Calculated properties

According to DFT (r2SCAN), Sr2Ca3Ga5Si5 in P-6m2 has an unscreened plasma energy of the conduction electrons of 3.38 eV, a minimum unscreened plasma energy over polarizations of 2.36 eV, a lowest bulk plasmon energy of 13.33 eV, a solar-weighted absorptance of an optically thick sample of 56 %, a visible transmittance T_vis at a film thickness of 10 nm of 31 % and a width of the hyperbolic region of 0.00 eV. At the DFT (r2SCAN) level, La2Ni3AgSb4 in P-4m2 shows an unscreened plasma energy of the conduction electrons of 3.16 eV, a minimum unscreened plasma energy over polarizations of 2.76 eV, a lowest bulk plasmon energy of 14.33 eV, a solar-weighted absorptance of an optically thick sample of 47 %, a visible transmittance T_vis at a film thickness of 10 nm of 28 % and a width of the hyperbolic region of 0.00 eV. At the DFT (r2SCAN) level, LiNb₄O₆ in No. 47 shows an unscreened plasma energy of the conduction electrons of 3.31 eV, a minimum unscreened plasma energy over polarizations of 3.20 eV, a lowest bulk plasmon energy of 12.92 eV, a solar-weighted absorptance of an optically thick sample of 60 %, a visible transmittance T_vis at a film thickness of 10 nm of 36 % and a width of the hyperbolic region of 0.00 eV. According to DFT (r2SCAN), Ta₃SiC in No. 63 has an unscreened plasma energy of the conduction electrons of 3.93 eV, a minimum unscreened plasma energy over polarizations of 3.23 eV, a lowest bulk plasmon energy of 21.51 eV, a solar-weighted absorptance of an optically thick sample of 43 %, a visible transmittance T_vis at a film thickness of 10 nm of 24 % and a width of the hyperbolic region of 0.00 eV. According to DFT (r2SCAN), Ca₂YCu in No. 99 has an unscreened plasma energy of the conduction electrons of 2.93 eV, a minimum unscreened plasma energy over polarizations of 2.85 eV, a lowest bulk plasmon energy of 10.33 eV, a plasmonic FOM (−Re ε/Im ε) at 633 nm of 0.91, a solar-weighted absorptance of an optically thick sample of 39 % and a visible transmittance T_vis at a film thickness of 10 nm of 48 %. At the DFT (r2SCAN) level, PtAgAu₂ in No. 123 shows an unscreened plasma energy of the conduction electrons of 7.18 eV, a minimum unscreened plasma energy over polarizations of 6.59 eV, a lowest bulk plasmon energy of 23.00 eV, a plasmonic FOM (−Re ε/Im ε) at 633 nm of 0.55, a solar-weighted absorptance of an optically thick sample of 31 % and a visible transmittance T_vis at a film thickness of 10 nm of 29 %. According to DFT (r2SCAN), ScNi₂As₂ in No. 129 has an unscreened plasma energy of the conduction electrons of 3.05 eV, a minimum unscreened plasma energy over polarizations of 2.31 eV, a lowest bulk plasmon energy of 18.92 eV, a plasmonic FOM (−Re ε/Im ε) at 633 nm of 0.21, a solar-weighted absorptance of an optically thick sample of 44 % and a visible transmittance T_vis at a film thickness of 10 nm of 27 %. At the DFT (r2SCAN) level, Sc₂RhCuIn₄ in No. 38 shows an unscreened plasma energy of the conduction electrons of 3.54 eV, a minimum unscreened plasma energy over polarizations of 2.64 eV, a lowest bulk plasmon energy of 12.70 eV, a plasmonic FOM (−Re ε/Im ε) at 633 nm of 0.06, a solar-weighted absorptance of an optically thick sample of 44 % and a visible transmittance T_vis at a film thickness of 10 nm of 28 %. According to DFT (r2SCAN), ordered Ba₀.₅Ca₀.₅ZnSi in No. 164 has an unscreened plasma energy of the conduction electrons of 1.87 eV, a minimum unscreened plasma energy over polarizations of 0.98 eV, a lowest bulk plasmon energy of 11.62 eV, a solar-weighted absorptance of an optically thick sample of 55 %, a visible transmittance T_vis at a film thickness of 10 nm of 27 % and a width of the hyperbolic region of 0.00 eV. At the DFT (r2SCAN) level, CaYPd₂ in No. 225 shows an unscreened plasma energy of the conduction electrons of 5.79 eV, a lowest bulk plasmon energy of 10.18 eV, a plasmonic FOM (−Re ε/Im ε) at 633 nm of 1.2, a solar-weighted absorptance of an optically thick sample of 36 %, a visible transmittance T_vis at a film thickness of 10 nm of 50 % and a ⟨ε_2^inter⟩ (800–2500 nm) of 18. According to DFT (r2SCAN), PaPt5 in F-43m has an unscreened plasma energy of the conduction electrons of 3.33 eV, a plasmonic FOM (−Re ε/Im ε) at 633 nm of 0.11, a solar-weighted absorptance of an optically thick sample of 37 %, a visible transmittance T_vis at a film thickness of 10 nm of 13 % and a ⟨ε_2^inter⟩ (800–2500 nm) of 48. At the DFT (r2SCAN) level, Sc₃Ni₆Ga₂ in No. 229 shows an unscreened plasma energy of the conduction electrons of 2.19 eV, a lowest bulk plasmon energy of 14.02 eV, a plasmonic FOM (−Re ε/Im ε) at 633 nm of 0.52, a solar-weighted absorptance of an optically thick sample of 38 %, a visible transmittance T_vis at a film thickness of 10 nm of 21 % and a ⟨ε_2^inter⟩ (800–2500 nm) of 48.